Simulation summary

Crystal  Symmetry  Theory  Remark  Result
Ag2ClF2  Fddd  r2SCAN  -  E(VB) − E(VB−1) in the spin channel of the valence-band maximum 0.00 eV
AgCd2GaSe4 (silver cadmium gallium selenide)  I-42m  r2SCAN  doubtful  relative permittivity εr (electronic contribution, averaged over directions) 7.083; mean long-wavelength refractive index 2.661